Computed values

According to PBE+U, monoclinic K2Fe2O3F2 (space group C2/m, #12) has a volume of the conventional unit cell of 652.7 Å³ and a number of atoms in the cell of 36.
According to PBE, orthorhombic ordered Sc0.4In0.4Al0.2N (space group Imm2, #44) has a volume of the conventional unit cell of 232.1 Å³ and a number of atoms in the cell of 20.
According to r2SCAN, monoclinic AlSb3S2Se4 (space group Cm, #8) has a volume of the conventional unit cell of 760.8 Å³ and a number of atoms in the cell of 20.
According to LDA, hexagonal CdSnS2 (space group P6_3mc, #186) has a volume of the conventional unit cell (Z = 2) of 198.9 Å³.